r²SCAN+rVV10 run on BaTaSe3 [P21/c] finished: formation energy relative to the convex hull = 107 meV/atom, atomisation energy per atom = 5.16 eV/atom, mass density = 6.71 g cm⁻³, DFT+SOC formation energy = -1.425 eV/atom
DFT-r2SCAN run on Li3Pm2DyS6 [C2/m] (remark: 4f levels left out) finished: formation energy relative to the convex hull = 5 meV/atom, mass density = 4.31 g cm⁻³
DFT-r2SCAN run on Ba5O4S8V2 [Cmce] finished: formation energy relative to the convex hull = 0.0 meV/atom, atomisation energy per atom = 5.09 eV/atom, mass density = 4.01 g cm⁻³
r²SCAN+rVV10 run on F2OTe [P2_1] finished: formation energy relative to the convex hull = 0.0 meV/atom, atomisation energy per atom = 3.65 eV/atom, mass density = 5.16 g cm⁻³, DFT+SOC formation energy = -1.850 eV/atom